First-principles data

Crystal, Symmetry, Theory, Result
cadmium selenide (CdSe), P4_2/mnm, HSE06, volume of the conventional unit cell (Z = 4) 244.3 Å³
SrCaZr3O8, Cm, r2SCAN, volume of the conventional unit cell 385.8 Å³; number of atoms in the cell 26